Computed values

Hf$_2$ZrS$_2$Se$_4$, S$_{Se}^{×}$ defect (next to 2 Hf and 1 Zr) in a sheet, relative to the pure elements, supercell of 27 atoms by DFT-HSE06 (remark: doubtful: it includes the strain energy of another functional's geometry) => formation energy -0.3 eV
Ga5AlAs2Sb4 (space group Pmm2), neutral Cu interstitial, 24-atom cell, from the pure elements by SevenNet-0 (machine-learned potential) => formation energy 0.9 eV
Ca3La3(BO3)5 (space group P63mc), neutral B vacancy, site 2a at 0 0 0.49, B-rich by DFT-r2SCAN => formation energy 8.6 eV
ScZrP$_2$ (space group R$\bar{3}$m), V$_{Sc}^{×}$ defect, relative to the pure elements, supercell of 52 atoms by DFT-HSE06 (remark: doubtful: it includes the strain energy of another functional's geometry) => formation energy 4.2 eV
monoclinic Y$_2$MoO$_6$, V$_{Mo}^{×}$ defect, under molybdenum-rich conditions by DFT-r2SCAN => formation energy 12.7 eV
CuI$_3$ (space group P$\bar{1}$), V$_{I}^{×}$ defect (site 3 of 3), 32-atom simulation cell, Cu-rich chemical potentials by DFT (LDA) (remark: doubtful: it includes the strain energy of another functional's geometry) => formation energy 0.8 eV
Bi$_2$Se$_3$ (space group P$\bar{1}$), V$_{Se}^{×}$ defect (4-fold site), 30-atom simulation cell, Bi-rich chemical potentials by SevenNet-l3i5 (machine-learned potential) => formation energy 0.7 eV
SrMgSn (space group Pnma), V$_{Mg}^{×}$ defect, under magnesium-rich conditions by DFT-r2SCAN => formation energy 1.2 eV
Th$_7$Os$_3$ (space group P6$_3$mc), V$_{Th}^{×}$ defect, Wyckoff 6c, x = 0.46, y = 0.54, z = 0.52, thorium-rich by DFT-r2SCAN => formation energy 2.5 eV
luzonite Ga$_3$AlAs$_4$, V$_{Ga}^{×}$ defect, under gallium-rich conditions by DFT-r2SCAN => formation energy 4.0 eV
NiAlO(AsO4) (space group P-1), neutral O vacancy, O-rich by r2SCAN+U => formation energy 2.7 eV
Zr$_3$N$_2$ (space group R$\bar{3}$c), Zr$_{i}^{×}$ defect, 30-atom simulation cell, Zr-rich chemical potentials by MACE-MPA-0 (machine-learned potential) => formation energy 6.4 eV